TaPt (P4/nmm)
functional: MACE-MPA-0 (machine-learned potential)
unit-cell volume: 66.74 Å³
number of formula units Z: 2
volume per atom: 16.68 Å³

delafossite CuAlO2 (R-3m)
functional: DFT (PBE)
unit-cell volume (hexagonal axes, 12 atoms): 115.2 Å³
volume per atom: 9.597 Å³